Simulation summary

tetragonal BaMg$_{2}$PtSi (No. 107)
functional: r²SCAN
mean atomic volume: 23 Å3/atom

rhombohedral La$_{2}$Ir$_{3}$Sn (No. 166)
functional: r²SCAN
DOS at E$_{F}$: 0.68 per eV per atom

rhombohedral Rb$_{2}$KPa$_{3}$S$_{8}$ (No. 160)
functional: r²SCAN+rVV10
mean atomic volume: 33 Å3/atom

MnTe2 (P-3m1)
functional: LAK
remark: doubtful: it includes the strain energy of another functional's geometry
formation energy from the elements: -0.3 eV/atom
experiment: MnTe2 (cubic, Pa-3): formation enthalpy -123.4 kJ/mol (298 K)

TaON (I41md)
functional: r²SCAN
remark: signs depend on the cell's orientation
Pockels coefficient r$_{13}$: -7.81 pm/V
Pockels coefficient r$_{51}$: -6.85 pm/V
Pockels coefficient r$_{33}$: -2.41 pm/V

InAlSb2 (R3m), on the lattice of InGaSb2
functional: r²SCAN
remark: without LO-TO splitting
maximum zone-center phonon frequency (no LO-TO splitting): 321 cm^-1

orthorhombic FeOBr (No. 29)
functional: r²SCAN+U
formation energy from the elements: -1.2 eV/atom

Cu2GaAlSe4 (I-42m), Cu vacancy
functional: HSE06
(0/−1) defect level above the top of the valence band: 0.08 eV
(0/−1) defect level below the bottom of the conduction band: 1.29 eV

monoclinic SrMg$_{3}$(P$_{2}$O$_{7}$)$_{2}$ (No. 14)
functional: r²SCAN
remark: without LO-TO splitting
maximum zone-center phonon frequency (no LO-TO splitting): 1236 cm^-1

Fr2KYCl6 (Fm-3m)
functional: PBEsol
lowest zone-centre optic mode frequency (negative when imaginary): -37.81 cm^-1
mean clamped-ion dielectric constant: 2.753
directionally averaged long-wavelength refractive index: 1.659
Δn (n$_{e}$ − n$_{o}$): 0.000

monoclinic C$_{7}$H$_{6}$S$_{4}$ (No. 14)
functional: r²SCAN+rVV10
energy separation between the two highest valence bands: 0.00 eV

rutile VO$_{2}$, substitutional phosphorus on the oxygen site, 1 out of 16
functional: r²SCAN+D3(BJ)
electronic DOS in a window of about ±0.4 eV centered on the Fermi energy: 0.287 states/eV per atom
spin polarization near E$_{F}$: 94.51 %
net spin magnetisation per cell: 7 μB
maximum site-projected spin moment: 1.097 μB